Calculated properties

LiBe4N3 [R-3m] by diffusion Monte Carlo on cohesion (with LDA's fixed nodes) -> diffusion Monte Carlo cohesive energy 4.85 eV per atom
LiCaMgSiN3 [C2/m, No. 12] by diffusion Monte Carlo on cohesion (with LDA's fixed nodes) -> diffusion Monte Carlo cohesive energy 4.639 eV per atom